Calculated properties

Formula & Symmetry & Theory & Result \\
\hline
Y4Ag4O9 & Cm & DFT-r2SCAN & largest atom-resolved magnetic moment 0.62 μB; spontaneous magnetization 0.00 T; energy of the lowest non-ferromagnetic order relative to the ferromagnetic state -77 meV per magnetic atom \\
HgLiB$_3$O$_6$ & P2$_1$ & DFT-HSE06 & volume 12.2 Å³ per atom \\
Eu2PtPCl & R3m & DFT-r2SCAN & volume 23.7 Å³ per atom \\
NiCo$_3$ & P6$_3$/mmc & DFT-r2SCAN & largest atom-resolved magnetic moment 1.94 μB; spontaneous magnetization 1.67 T; absolute spin polarisation at the Fermi level 48 %; energy of the lowest non-ferromagnetic order relative to the ferromagnetic state 259 meV per magnetic atom \\